DFT results

MgPdF6 (space group R-3), holes by HSE06 with spin–orbit coupling (remark: The holes are so heavy that they may hop rather than move in bands, which the calculation assumes) -> max. power factor/τ (T = 300 K) 19 ×10¹⁰ W/(m K² s), max. power factor/τ (T = 600 K) 21 ×10¹⁰ W/(m K² s), max. power factor/τ (T = 900 K) 21 ×10¹⁰ W/(m K² s)
HfS2 (space group R-3m), electrons by r²SCAN with spin–orbit coupling (remark: The undoped crystal's own electrons and holes change the coefficient by 10 μV/K or more up to 10¹⁸ per cm³ at 900 K, and the second set's often at heavier doping and lower temperature too. Those values hang on the gap, and on giving electrons and holes the same relaxation time. r2SCAN usually makes a gap too narrow. HSE06 gives these bands a gap of 1.80 eV) -> max. power factor/τ (T = 300 K) 18 ×10¹⁰ W/(m K² s), max. power factor/τ (T = 600 K) 45 ×10¹⁰ W/(m K² s), max. power factor/τ (T = 900 K) 84 ×10¹⁰ W/(m K² s)
As1 P1 Sn1 Zn1 (space group I212121), electrons in the conduction band by HSE06 with spin–orbit coupling -> maximum power factor per unit relaxation time (PF/τ) for Seebeck magnitudes ≥ 100 μV/K at room temperature 1.1 ×10¹⁰ W/(m K² s)
lanthanum indium oxide (space group P63/mmc), positive charge carriers (holes) by r²SCAN with spin–orbit coupling -> max. power factor/τ (T = 300 K) 37 ×10¹⁰ W/(m K² s), max. power factor/τ (T = 600 K) 43 ×10¹⁰ W/(m K² s)
strontium molybdate(VI) (space group Cmcm), electrons in the conduction band by r²SCAN with spin–orbit coupling -> max. power factor/τ (T = 300 K) 5.0 ×10¹⁰ W/(m K² s), max. power factor/τ (T = 600 K) 12 ×10¹⁰ W/(m K² s), max. power factor/τ (T = 900 K) 18 ×10¹⁰ W/(m K² s)
Ba2 Bi2 Mg1 (space group Cmc21), electrons in the conduction band by HSE06 with spin–orbit coupling -> max. power factor/τ (T = 300 K) 3.4 ×10¹⁰ W/(m K² s), max. power factor/τ (T = 600 K) 9.2 ×10¹⁰ W/(m K² s)
Cu1 Ni1 S3 Sb1 (space group P212121), positive charge carriers (holes) by HSE06 with spin–orbit coupling -> max. power factor/τ (T = 300 K) 14 ×10¹⁰ W/(m K² s), max. power factor/τ (T = 600 K) 35 ×10¹⁰ W/(m K² s), max. power factor/τ (T = 900 K) 45 ×10¹⁰ W/(m K² s)
Ga4 Hg1 P4 Se1 (space group R3m), positive charge carriers (holes) by HSE06 with spin–orbit coupling -> maximum power factor per unit relaxation time (PF/τ) for Seebeck magnitudes ≥ 100 μV/K at room temperature 2.6 ×10¹⁰ W/(m K² s), maximum power factor per unit relaxation time (PF/τ) for Seebeck magnitudes ≥ 100 μV/K at 600 K 7.2 ×10¹⁰ W/(m K² s)
rubidium hexafluorozirconate (space group P-3m1), electrons in the conduction band by HSE06 with spin–orbit coupling (remark: The electrons are so heavy that they may hop rather than move in bands, which the calculation assumes) -> max. power factor/τ (T = 300 K) 7.7 ×10¹⁰ W/(m K² s), max. power factor/τ (T = 600 K) 10 ×10¹⁰ W/(m K² s), max. power factor/τ (T = 900 K) 8.9 ×10¹⁰ W/(m K² s)
ordered AgInTe1.5S0.5 (space group C2), positive charge carriers (holes) by r²SCAN with spin–orbit coupling (remark: The undoped crystal's own electrons and holes change the coefficient by 10 μV/K or more up to 10¹⁸ per cm³ at 600 K and up to 10¹⁹ at 900 K, and the second set's often at heavier doping and lower temperature too. Those values, of which some even have their sign reversed, hang on the gap, and on giving electrons and holes the same relaxation time. r2SCAN usually makes a gap too narrow. HSE06 gives these bands a gap of 0.94 eV) -> maximum power factor per unit relaxation time (PF/τ) for Seebeck magnitudes ≥ 100 μV/K at room temperature 5.7 ×10¹⁰ W/(m K² s)
rutile stannic oxide, electrons in the conduction band by HSE06 with spin–orbit coupling -> max. power factor/τ (T = 300 K) 2.0 ×10¹⁰ W/(m K² s), max. power factor/τ (T = 600 K) 5.5 ×10¹⁰ W/(m K² s), max. power factor/τ (T = 900 K) 10 ×10¹⁰ W/(m K² s)
Na1 Sb1 (space group P21/c), electrons in the conduction band by HSE06 with spin–orbit coupling -> max. power factor/τ (T = 300 K) 5.2 ×10¹⁰ W/(m K² s), max. power factor/τ (T = 600 K) 17 ×10¹⁰ W/(m K² s), max. power factor/τ (T = 900 K) 30 ×10¹⁰ W/(m K² s)
PrBi2O4Br (space group P4/mmm), holes by HSE06 -> max. power factor/τ (T = 300 K) 10 ×10¹⁰ W/(m K² s), max. power factor/τ (T = 600 K) 32 ×10¹⁰ W/(m K² s), max. power factor/τ (T = 900 K) 51 ×10¹⁰ W/(m K² s)
Mg1 Na1 Sb1 (space group P4/nmm), electrons in the conduction band by HSE06 with spin–orbit coupling -> max. power factor/τ (T = 300 K) 9.9 ×10¹⁰ W/(m K² s), max. power factor/τ (T = 600 K) 31 ×10¹⁰ W/(m K² s), max. power factor/τ (T = 900 K) 59 ×10¹⁰ W/(m K² s)
LaScO2S (space group P4mm), electrons by HSE06 with spin–orbit coupling -> max. power factor/τ (T = 300 K) 9.2 ×10¹⁰ W/(m K² s), max. power factor/τ (T = 600 K) 32 ×10¹⁰ W/(m K² s), max. power factor/τ (T = 900 K) 56 ×10¹⁰ W/(m K² s)
Cl4 H2 O2 Rb2 Se1 (space group Cmc21), positive charge carriers (holes) by r²SCAN with spin–orbit coupling -> max. power factor/τ (T = 300 K) 8.6 ×10¹⁰ W/(m K² s), max. power factor/τ (T = 600 K) 17 ×10¹⁰ W/(m K² s), max. power factor/τ (T = 900 K) 19 ×10¹⁰ W/(m K² s)
Ca5Ta4O15 (space group P-3m1), electrons by HSE06 with spin–orbit coupling -> maximum power factor per unit relaxation time (PF/τ) for Seebeck magnitudes ≥ 100 μV/K at room temperature 8.2 ×10¹⁰ W/(m K² s)
Ca3 N6 W2 (space group I4/mmm), positive charge carriers (holes) by r²SCAN with spin–orbit coupling (remark: The undoped crystal's own electrons and holes change the coefficient by 10 μV/K or more up to 10²¹ per cm³ at 300 K, up to 10²¹ at 600 K and up to 10²¹ at 900 K, and the second set's often at heavier doping and lower temperature too. Those values hang on the overlap, and on giving electrons and holes the same relaxation time. r2SCAN can close a real gap. HSE06 gives these bands no gap) -> max. power factor/τ (T = 600 K) 0.61 ×10¹⁰ W/(m K² s), max. power factor/τ (T = 900 K) 1.0 ×10¹⁰ W/(m K² s)
As3 Sb1 Se6 (space group P21/m), positive charge carriers (holes) by r²SCAN with spin–orbit coupling (remark: The undoped crystal's own electrons and holes change the coefficient by 10 μV/K or more up to 10¹⁸ per cm³ at 600 K and up to 10¹⁹ at 900 K, and the second set's often at heavier doping and lower temperature too. Those values, of which some even have their sign reversed, hang on the gap, and on giving electrons and holes the same relaxation time. r2SCAN usually makes a gap too narrow. HSE06 gives these bands a gap of 0.91 eV) -> max. power factor/τ (T = 300 K) 9.2 ×10¹⁰ W/(m K² s), max. power factor/τ (T = 600 K) 16 ×10¹⁰ W/(m K² s), max. power factor/τ (T = 900 K) 21 ×10¹⁰ W/(m K² s)
LaAgO2 (space group R-3m), electrons by r²SCAN with spin–orbit coupling -> max. power factor/τ (T = 300 K) 12 ×10¹⁰ W/(m K² s), max. power factor/τ (T = 600 K) 34 ×10¹⁰ W/(m K² s), max. power factor/τ (T = 900 K) 52 ×10¹⁰ W/(m K² s)
Ca2 Ga2 H2 O8 Si1 (space group I-42m), electrons in the conduction band by HSE06 with spin–orbit coupling -> max. power factor/τ (T = 300 K) 2.8 ×10¹⁰ W/(m K² s), max. power factor/τ (T = 600 K) 7.7 ×10¹⁰ W/(m K² s), max. power factor/τ (T = 900 K) 14 ×10¹⁰ W/(m K² s)
Ga2 In1 N3 (space group Cc), positive charge carriers (holes) by r²SCAN with spin–orbit coupling (remark: The undoped crystal's own electrons and holes change the coefficient by 10 μV/K or more up to 10¹⁸ per cm³ at 900 K, and the second set's often at heavier doping and lower temperature too. Those values hang on the gap, and on giving electrons and holes the same relaxation time. r2SCAN usually makes a gap too narrow. HSE06 gives these bands a gap of 1.92 eV) -> max. power factor/τ (T = 300 K) 21 ×10¹⁰ W/(m K² s), max. power factor/τ (T = 600 K) 55 ×10¹⁰ W/(m K² s), max. power factor/τ (T = 900 K) 86 ×10¹⁰ W/(m K² s)
Ag1 As1 O5 Ti1 (space group C2/c), positive charge carriers (holes) by HSE06 with spin–orbit coupling (remark: The holes are so heavy that they may hop rather than move in bands, which the calculation assumes) -> max. power factor/τ (T = 300 K) 13 ×10¹⁰ W/(m K² s), max. power factor/τ (T = 600 K) 14 ×10¹⁰ W/(m K² s), max. power factor/τ (T = 900 K) 13 ×10¹⁰ W/(m K² s)
Ag2 Ba1 F8 Ti1 (space group P2/m), electrons in the conduction band by r²SCAN with spin–orbit coupling (remark: The electrons are so heavy that they may hop rather than move in bands, which the calculation assumes) -> max. power factor/τ (T = 300 K) 4.4 ×10¹⁰ W/(m K² s), max. power factor/τ (T = 600 K) 4.7 ×10¹⁰ W/(m K² s), max. power factor/τ (T = 900 K) 4.2 ×10¹⁰ W/(m K² s)
Ba2 Ge1 S5 Y1 (space group Cmc21), electrons in the conduction band by r²SCAN with spin–orbit coupling (remark: The undoped crystal's own electrons and holes change the coefficient by 10 μV/K or more up to 10²⁰ per cm³ at 300 K, up to 10²¹ at 600 K and up to 10²¹ at 900 K, and the second set's often at heavier doping and lower temperature too. Those values, of which some even have their sign reversed, hang on the overlap, and on giving electrons and holes the same relaxation time. r2SCAN can close a real gap. HSE06 gives these bands no gap) -> max. power factor/τ (T = 300 K) 0.038 ×10¹⁰ W/(m K² s)
Ca3Al2O6 (space group I4/mmm), electrons by HSE06 with spin–orbit coupling -> max. power factor/τ (T = 300 K) 6.3 ×10¹⁰ W/(m K² s), max. power factor/τ (T = 600 K) 18 ×10¹⁰ W/(m K² s), max. power factor/τ (T = 900 K) 29 ×10¹⁰ W/(m K² s)
BaMg2Al2N4 (space group Cm), holes by HSE06 with spin–orbit coupling -> max. power factor/τ (T = 300 K) 10 ×10¹⁰ W/(m K² s), max. power factor/τ (T = 600 K) 29 ×10¹⁰ W/(m K² s), max. power factor/τ (T = 900 K) 44 ×10¹⁰ W/(m K² s)
AuS (space group C2/m), electrons by r²SCAN with spin–orbit coupling (remark: The undoped crystal's own electrons and holes change the coefficient by 10 μV/K or more up to 10¹⁸ per cm³ at 600 K and up to 10¹⁹ at 900 K, and the second set's often at heavier doping and lower temperature too. Those values hang on the gap, and on giving electrons and holes the same relaxation time. r2SCAN usually makes a gap too narrow. HSE06 gives these bands a gap of 1.00 eV) -> max. power factor/τ (T = 300 K) 12 ×10¹⁰ W/(m K² s), max. power factor/τ (T = 600 K) 28 ×10¹⁰ W/(m K² s), max. power factor/τ (T = 900 K) 47 ×10¹⁰ W/(m K² s)
monoclinic Y4Al2O9, positive charge carriers (holes) by r²SCAN with spin–orbit coupling (remark: The holes are so heavy that they may hop rather than move in bands, which the calculation assumes) -> max. power factor/τ (T = 300 K) 7.2 ×10¹⁰ W/(m K² s), max. power factor/τ (T = 600 K) 7.6 ×10¹⁰ W/(m K² s), max. power factor/τ (T = 900 K) 7.1 ×10¹⁰ W/(m K² s)
Ca2BiScO6 (space group P21/c), electrons by HSE06 with spin–orbit coupling -> maximum power factor per unit relaxation time (PF/τ) for Seebeck magnitudes ≥ 100 μV/K at room temperature 6.3 ×10¹⁰ W/(m K² s)
BaCaMgTe3 (space group Cmcm), electrons by r²SCAN with spin–orbit coupling -> max. power factor/τ (T = 300 K) 3.0 ×10¹⁰ W/(m K² s), max. power factor/τ (T = 600 K) 8.4 ×10¹⁰ W/(m K² s), max. power factor/τ (T = 900 K) 15 ×10¹⁰ W/(m K² s)
Ba3SrSi2 (space group Pmc21), holes by HSE06 with spin–orbit coupling -> max. power factor/τ (T = 300 K) 7.3 ×10¹⁰ W/(m K² s), max. power factor/τ (T = 600 K) 18 ×10¹⁰ W/(m K² s)